DFT results

GaGd3O6 [Cmc21] / r²SCAN / heat capacity per unit mass at room temperature 0.320 J/(g K)
GaNi6Fe5 [C2/m] / HSE (remark: doubtful: it includes the strain energy of another functional's geometry) / formation enthalpy -0.24 eV/atom
Ga3InP3Sb [P3m1], at 3 GPa / r²SCAN (remark: without LO-TO splitting) / ω_max(Γ) 384 cm⁻¹
ordered SrGa1.5Al2.5 [Ibam] / r²SCAN / unscreened Drude ħω_p 3.76 eV / unscreened plasma energy (minimum over polarisation directions) 2.24 eV / lowest-energy plasmon 13.00 eV / α_s (opaque sample) 40 % / luminous transmittance T_lum for a 10 nm thin film 13 % / hyperbolic spectral bandwidth Δ(ħω) 0.03 eV